DFT results

SrCr₃Si (R3̄m) was studied in r²SCAN, where its net moment equals 0.00 μB per formula unit. ZrSn2O6 (P-31m) was studied in r²SCAN, where its net moment equals 0.00 μB per formula unit. Within r2SCAN+rVV10, TiTaO₄ (Cmmm) is found to have a net moment of 0.80 μB per formula unit. GeMn₂F₆ (P3̄1m) was studied in HSE06 (remark: another spin order may be lower), where its net moment equals 10.00 μB per formula unit. Ba₃In₂P₄ (C2/c) was studied in HSE06, where its net moment equals 0.00 μB per formula unit. Within PBEsol, MnCoNi (I4mm) is found to have a net moment of 0.00 μB per formula unit. Am4ZrO10 (R-3m) was studied in r²SCAN, where its net moment equals 20.00 μB per formula unit. Within r²SCAN, Co₂Ni₂PtCuAl₆ (Pmm2) (remark: another spin order may be lower) is found to have a net moment of 1.60 μB per formula unit. AlB2-type MnB₂ (P6/mmm) was studied in TM (remark: not the ground state), where its net moment equals 1.80 μB per formula unit. Within vdW-DF-cx+SOC, Fe6SnGe (P4/mmm) is found to have a net moment of 13.25 μB per formula unit. Within r²SCAN, MnIr2Al3 (P-3m1) is found to have a net moment of 0.00 μB per formula unit. Within r2SCAN+U, Ga₂V₃O₈ (C2/c) (remark: the magnetic order is undecided) is found to have a net moment of 1.00 μB per formula unit. Bi₂MgSnSeS₄ (P3m1) was studied in r²SCAN, where its net moment equals 0.00 μB per formula unit. Within PBEsol, RbMnCl₃ (P4/mbm) (remark: not the ground state) is found to have a net moment of 5.0 μB per formula unit. VSe2 (P-3m1) was studied in vdW-DF-cx, where its net moment equals 0.00 μB per formula unit. Within r²SCAN, Ti₅AgSn₃ (P6₃/mcm) is found to have a net moment of 2.18 μB per formula unit. MnW₁₂Mo₁₁O₄₈ (Cmmm) was studied in r2SCAN+U (remark: the magnetic order is undecided), where its net moment equals 39.00 μB per formula unit. Ti₃MoIr₂ (Cmmm) was studied in r²SCAN, where its net moment equals 0.00 μB per formula unit. Within r2SCAN+U, V₃Mo₂O₁₃ (C2/m) is found to have a net moment of 0.00 μB per formula unit. Mn3PtNi8 (C2/m) was studied in PBEsol (remark: another spin order may be lower), where its net moment equals 13.82 μB per formula unit. Co₃Rh₂Pt (P6₃22) was studied in r²SCAN, where its net moment equals 7.93 μB per formula unit. Ir₃GaAs₂ (Pnma) was studied in r²SCAN, where its net moment equals 0.00 μB per formula unit. Within r²SCAN, MnFe₂Ni₃ (P2/m) (remark: doubtful: it relaxed to a cell whose proportions differ from the given one's by over 8%; another spin order may be lower) is found to have a net moment of 11.70 μB per formula unit. Y₂CTe (P6₃/mmc) was studied in r2SCAN+rVV10, where its net moment equals 0.00 μB per formula unit. Within HSE06, Ba₂GaGeN (P2₁/m) is found to have a net moment of 0.00 μB per formula unit. SbPO4 (P21/m) was studied in r2SCAN+D4, where its net moment equals 0.00 μB per formula unit. VNi₅Pt₂ (Pbam) was studied in r²SCAN, where its net moment equals 2.30 μB per formula unit. Fe₂PtNi₉ (Cmmm) was studied in PBEsol (remark: another spin order may be lower), where its net moment equals 11.32 μB per formula unit. Within PBEsol, CaB₅C (P4mm) is found to have a net moment of 0.00 μB per formula unit. Within PBEsol+U+SOC, Eu₂MnH₆ (P3̄m1) (remark: another spin order may be lower) is found to have a net moment of 14.90 μB per formula unit. ScInO2 (R3m) was studied in r2SCAN+rVV10, where its net moment equals 0.00 μB per formula unit. Within r2SCAN+rVV10, TlAlSe2 (C2/c) is found to have a net moment of 0.00 μB per formula unit.